Task: estimate the DFT (r2SCAN) result for LaRu3B2 (P6/mmm).
Answer: absorption cross section per particle volume (C_abs/V) for a small sphere immersed in water, 400 to 700 nm 14 μm²/μm³ and absorption cross section per particle volume (C_abs/V) for a small sphere immersed in water, 700 to 1350 nm 5.5 μm²/μm³

Q: What does MACE-MPA-0 (machine-learned potential) give for Ba2IrZnO6 (Fm-3m, no. 225) (under 3 GPa pressure) (remark: not the ground state)?
A: The lowest q = 0 optical phonon frequency ν_opt (minus sign if imaginary) is 89.48 cm⁻¹.

Task: estimate the DFT (r2SCAN) result for NaBeN (Cmce).
Answer: V/N 10.7 Å³ per atom

Task: estimate the DFT (r2SCAN) result for ordered K2ZnSn0.5Ge0.5 (Amm2, no. 38).
Answer: bulk elastic modulus 17 GPa

Task: estimate the DFT (r2SCAN) result for Na3BiMg2O6 (C2/m, no. 12).
Answer: hydrostatic pressure coefficient of the energy gap 42.6 meV/GPa, theoretical bandgap volume deformation potential αV -4.20 eV, theoretical volume deformation potential of the minimum direct band gap -3.85 eV and B 98.5 GPa

Task: estimate the DFT (r2SCAN) result for elpasolite Rb2NaAlF6 (Fm-3m).
Answer: V/N 14.2 Å³ per atom

Task: estimate the r2SCAN+rVV10 result for NiBi4 (P4/nbm, no. 125).
Answer: Vzz(Ni) -2.70 ×10²¹ V/m², electric field gradient asymmetry η at the nickel nucleus 0.00, Ni quadrupolar coupling constant CQ (absolute value) 10.6 MHz, highest nuclear quadrupole resonance frequency of nickel 5.30 MHz, Vzz(Bi) -13.2 ×10²¹ V/m² and electric field gradient asymmetry η at the bismuth nucleus 0.92

Task: estimate the DFT (r2SCAN) result for Cu3O4 (Fm-3m, no. 225).
Answer: theoretical VBM–CBM gap 0.00 eV

Q: What does DFT (r2SCAN) give for hexagonal InGaO3 (P63/mmc)?
A: The 4p orbital population per Ga atom (occupied states) is 0.7, the DOS-weighted average of E − E_VBM over occupied Ga 4p states is -3.50 eV, the 2p orbital population per O atom (occupied states) is 4.9 and the DOS-weighted average of E − E_VBM over occupied O 2p states is -2.18 eV.

Task: estimate the HSE06 with spin-orbit coupling where it matters, at 300 K result for ZrNb2WO4(AsO4)4 (Pm, no. 6).
Answer: HSE06 density-of-states hole mass mdh 3.87 m_0

Task: estimate the DFT (r2SCAN) result for CuIr3 (Cmmm, no. 65).
Answer: V/N 13.7 Å³ per atom

Q: What does DFT (r2SCAN) give for La5Ag5Zn2 (C2/m, no. 12)?
A: The La 5d contribution to N(EF) in states per eV per La atom is 1.34, the La 4f contribution to N(EF) in states per eV per La atom is 0.14, the Ag 4d contribution to N(EF) in states per eV per Ag atom is 0.053 and the Zn 3d contribution to N(EF) in states per eV per Zn atom is 0.008.

Task: estimate the DFT (r2SCAN) result for Ca4AuSnN2 (Amm2, no. 38).
Answer: Drude plasma frequency 3.05 eV, vF,rms 6.02 ×10⁵ m/s, ρ0λ product 39.6 ×10⁻¹⁶ Ω m², ħω_p,min 0.71 eV, maximum Drude plasma frequency 4.51 eV and ρλ product along the best axis 22.5 ×10⁻¹⁶ Ω m²

Task: estimate the a test of r2SCAN+U's magnetic order (no splitting calculated) result for CuO (R-3c, no. 167) (remark: not an altermagnet).
Answer: mean altermagnetic spin-splitting energy calculated with the HSE06 hybrid functional 0.000 eV

Task: estimate the HSE06 + spin-orbit coupling result for electrons in BaAs2O6 (P-31m).
Answer: thermopower S with 1e+18 carriers/cm³ at 900 K -540 μV K⁻¹, thermopower S with 1e+19 carriers/cm³ at 900 K -344 μV K⁻¹ and thermopower S with 1e+20 carriers/cm³ at 900 K -162 μV K⁻¹

Task: estimate the r2SCAN+rVV10 result for Mo2SnS6 (P-3m1, no. 164) (in the Zr2SnS6 lattice).
Answer: N(E) within ~0.2 eV of EF 0.628 states/eV per atom

Task: estimate the DFT (r2SCAN) result for Sc6PdIn5 (Cmmm).
Answer: ΔHf -0.57 eV/atom

Task: estimate the DFT (r2SCAN) result for Ca3La2Pd2 (C2/m).
Answer: Pd quadrupolar coupling constant CQ (absolute value) 182 MHz and highest nuclear quadrupole resonance frequency of palladium 52.4 MHz

Task: estimate the DFT (r2SCAN) result for ZnGeN2 (P2_1/c, no. 14) (T = 600 K).
Answer: phonon frequency below which 50% of the heat is carried for a grain size of 100 nm 89 cm⁻¹ and phonon frequency below which 90% of the heat is carried for a grain size of 100 nm 199 cm⁻¹

Q: What does DFT (r2SCAN) give for TiHg2Cd (P4/mmm, no. 123)?
A: The V/N is 20.1 Å³ per atom.

Q: What does DFT (r2SCAN) give for Y2Zn6Sn3 (P-62m, no. 189)?
A: The mean Y Bader volume is 17.8 Å3, the mean Zn Bader volume is 17.1 Å3 and the mean Sn Bader volume is 28.9 Å3.

Task: estimate the r2SCAN+U shifted to the HSE06 gap result for GdVO3 (P-1).
Answer: optical absorption edge at 1 μm⁻¹ (direct transitions only) 2.96 eV, theoretical absorption onset relative to the band gap 0.07 eV, optical absorption edge at 10 μm⁻¹ (direct transitions only) 3.24 eV, direct absorption coefficient at 589 nm 0.00 per μm and ideal PCE at 0.5 μm absorber thickness (direct transitions only) 4.6 %

Q: What does hybrid DFT (HSE06) give for Si7C (P-4m2, no. 115) ((001) plane strained biaxially by -0.5%) (remark: doubtful)?
A: The theoretical VBM–CBM gap is 0.28 eV.

Q: What does TM give for Sc6P3TeSe2 (C2/m, no. 12)?
A: The N(E) within ~0.4 eV of EF is 0.394 states/eV per atom.